Calculated properties

Within DFT (PBE), iron(IV) fluoride [P-1] is found to have an E_f of -1.91 eV per atom.